Calculated properties

With DFT-r2SCAN, we obtain for Hf1 O5 Si1 Sr1 (#15) a magnetic moment per formula unit of 0.00 μB.

With MS2, we obtain for CoNi2Li (P4/mmm) (remark: another spin order may be lower) a magnetic moment per formula unit of 2.96 μB.

With r²SCAN+U, we obtain for gillespite (BaFeSi₄O₁₀) (remark: the magnetic order is undecided) a magnetic moment per formula unit of 4.0 μB.

With r²SCAN+rVV10, we obtain for Br3 Pt1 S4 Sb1 Zr1 (#2) a magnetic moment per formula unit of 0.00 μB.

Calculations on Cs2AgNiF6 (I4/mmm) with r²SCAN+U (remark: the magnetic order is undecided) yield a magnetic moment per formula unit of 1.0 μB.

Calculations on FeIrCuZn (F-43m) with PBEsol+SOC (remark: another spin order may be lower) yield a magnetic moment per formula unit of 3.12 μB.

Calculations on Cs1 Fe1 O4 Tl4 (#82) with DFT-PBE yield a magnetic moment per formula unit of 0.00 μB.

Calculations on C6 Cl2 Se2 Sr3 (#164) with r²SCAN+rVV10 yield a magnetic moment per formula unit of 0.00 μB.

Calculations on Br4 Cu1 Na2 (#12) with r²SCAN+rVV10 yield a magnetic moment per formula unit of 0.00 μB.

Calculations on Fe1 Ni4 Pd2 Pt1 (#47) with optB86b-vdW (remark: another spin order may be lower) yield a magnetic moment per formula unit of 6.33 μB.

Calculations on Cs2VPbI6 (Fm-3m) with DFT-HSE06 (remark: another spin order may be lower) yield a magnetic moment per formula unit of 3.0 μB.

Calculations on Al1 Be2 Cu1 Hg1 Te5 (#21) with DFT-r2SCAN yield a magnetic moment per formula unit of 0.00 μB.

Calculations on B2 Fe1 N3 (#155) with rev-vdW-DF2 (remark: another spin order may be lower) yield a magnetic moment per formula unit of 1.00 μB.

Calculations on Cd1 Ni4 O7 (#15) with PBE+U yield a magnetic moment per formula unit of 0.00 μB.

Calculations on Al1 Ba2 Bi1 O6 (#166) with DFT-r2SCAN yield a magnetic moment per formula unit of 0.00 μB.

Calculations on yttrium fluoroselenide (#59) with HSE06+D3 yield a magnetic moment per formula unit of 0.00 μB.

With DFT-PBE, we obtain for Au1 Ba1 P1 (#109) a magnetic moment per formula unit of 0.00 μB.

Calculations on Os2 Si1 Zr1 (#225) with DFT-r2SCAN yield a magnetic moment per formula unit of 0.00 μB.

Calculations on Ca3 Mn1 Ni1 O6 (#167) with LAK (remark: not the ground state) yield a magnetic moment per formula unit of 5.00 μB.

With DFT-HSE06, we obtain for Gd2O(CO3)2 (P321) (remark: the magnetic order is undecided) a magnetic moment per formula unit of 0.00 μB.

Calculations on La2CuCoO6 (R-3) with r²SCAN+U yield a magnetic moment per formula unit of 2.0 μB.

Calculations on calcium ferrate(VI) (#88) with r²SCAN+U yield a magnetic moment per formula unit of 0.00 μB.

With DFT-r2SCAN, we obtain for CoZnGa3 (R-3m) a magnetic moment per formula unit of 0.9 μB.

With DFT-r2SCAN, we obtain for Al1 B3 Ca1 O7 (#7) a magnetic moment per formula unit of 0.00 μB.

Calculations on Ca1 Fe3 O12 Ti4 (#204) with r²SCAN+U yield a magnetic moment per formula unit of 12.0 μB.

Calculations on MgWO4 (C2/m) with r²SCANh yield a magnetic moment per formula unit of 0.00 μB.

With r²SCAN+rVV10, we obtain for SiO(SeO3) (C2/m) a magnetic moment per formula unit of 0.00 μB.

With DFT-PBE, we obtain for Co1 In3 Y8 (#186) a magnetic moment per formula unit of 0.00 μB.

Calculations on Co1 Gd1 Sn1 (#62) with DFT-PBE yield a magnetic moment per formula unit of 0.00 μB.

With DFT-HSE06, we obtain for O8 Sn1 W2 (#13) a magnetic moment per formula unit of 0.00 μB.

Calculations on B1 silver chloride with r²SCAN+rVV10 yield a magnetic moment per formula unit of 0.00 μB.

Calculations on monoclinic Y2O3 (C2/m) with r²SCAN+rVV10 yield a magnetic moment per formula unit of 0.00 μB.